Simulation summary

ZnAg$_{3}$La (space group I4mm) was studied in r2SCAN, where its Zn quadrupolar coupling constant C$_{Q}$ (absolute value) equals 6.40 MHz and its highest NQR transition frequency for Zn equals 1.92 MHz. In vacancy in AgInTe2 (space group I-42d) was studied in HSE06 (remark: further charges may be stable), where its (−1/−3) thermodynamic transition level above the valence band edge equals 0.79 eV and its (−1/−3) thermodynamic transition level below the conduction band edge equals 0.20 eV. Within r2SCAN, half-Heusler BiCoZr is found to have a heat of formation of -0.42 eV/atom. UTlNaBr$_{6}$ (space group P-31c) was studied in r²SCAN+U, where its energy above the convex hull equals 13 meV/atom and its crystal density equals 4.63 g/cm3. Ca3Zn2Ge3 (space group Cmcm) was studied in r2SCAN, where its heat of formation equals -0.61 eV/atom. SrCaCrP$_{2}$O$_{8}$ (space group P-1) was studied in r²SCAN+U (remark: without LO-TO splitting), where its top zone-centre optical mode equals 1161 1/cm. Within r2SCAN, stannite copper cadmium tin selenide (space group I-42m) is found to have a Cu 3d electron count per atom (filled states) of 9.8, an occupied Cu 3d band center relative to the Fermi level of -1.89 eV, a Cd 4d electron count per atom (filled states) of 10, an occupied Cd 4d band center relative to the Fermi level of -9.01 eV, a Sn 5s electron count per atom (filled states) of 1.3 and an occupied Sn 5s band center relative to the Fermi level of -8.57 eV. Within r2SCAN, Ge$_{6}$Si$_{5}$C$_{3}$ (space group Cm) (at 4 gigapascals) is found to have a d$_{max}$ from Si to its first coordination shell of 2.325 angstrom and a ΔV/V of -3.273 %. Cl$_\text{O}$ in amorphous aluminum-oxygen (40 at.% Al and 60 at.% O) (⟨…⟩ over sites) was studied in r2SCAN (remark: the same calculation in HSE06 failed its lab check; a learned potential made the glass), where its (+1/0) thermodynamic transition level above the valence band edge equals 4.18 eV, its (0/−1) thermodynamic transition level above the valence band edge equals 3.71 eV and its (+1/−1) thermodynamic transition level above the valence band edge equals 3.95 eV. Within r²SCAN+SOC, electrons in ZnSnP14 (space group Pnma) is found to have a S (600 K, doping 1e+18 cm⁻³) of -692 μV K⁻¹, a S (600 K, doping 1e+19 cm⁻³) of -493 μV K⁻¹, a S (600 K, doping 1e+20 cm⁻³) of -296 μV K⁻¹ and a S (600 K, doping 1e+21 cm⁻³) of -113 μV K⁻¹. Sr$_{2}$CaB$_{2}$O$_{6}$ (space group C2/m) was studied in r2SCAN, where its electron mass 3° off the ab-plane normal equals 0.45 mₑ, its effective electron mass at 3° to the a direction equals 0.72 mₑ and its conduction-band effective mass along b equals 0.80 mₑ. Within HSE06+SOC, CB electrons in HgCs$_{2}$O$_{2}$ (space group I4/mmm) is found to have a S (600 K, doping 1e+18 cm⁻³) of -729 μV K⁻¹, a S (600 K, doping 1e+19 cm⁻³) of -531 μV K⁻¹, a S (600 K, doping 1e+20 cm⁻³) of -335 μV K⁻¹ and a S (600 K, doping 1e+21 cm⁻³) of -158 μV K⁻¹.